First-principles data

| Crystal | Symmetry | Case | Method | Result | observed |
|---|---|---|---|---|---|
| CsCl-type caesium bromide | - | - | r²SCAN+rVV10 | modulus of elasticity in shear 11.2 GPa; Young's modulus 27.8 GPa; Poisson's ratio 0.24; crystallographic density D$_{x}$ 4.57 g/cm^3; bulk modulus 18.1 GPa; universal anisotropy factor A$_{U}$ 0.00 | shear modulus = 8.9 GPa (CsCl type, single crystal, 286 K, Hill average of single-crystal constants, ultrasonic pulse), Young's modulus = 23.4 GPa (polycrystal, 220 K, Hill average computed from single-crystal elastic constants), Poisson's ratio = 0.26 (cubic, polycrystal, 293 K), density = 4.43 g/cm³ (CsCl type), bulk modulus = 16 GPa (cubic, 293 K, polycrystalline average calculated from single-crystal elastic data) |
| BiMn$_{2}$O$_{6}$P | Pnma | for T = 300 K | r²SCAN+U | median speed of heat-carrying phonons along the highest-κ direction 1.8 km/s | - |
| GaMg$_{14}$Sn | Amm2 | - | DFT-r2SCAN | ε′(633 nm) -32; imaginary part of the dielectric function at 633 nm 14 | - |
| Li2Cd3Te4 | P-43m | - | r²SCAN+rVV10 | compression modulus 32 GPa | - |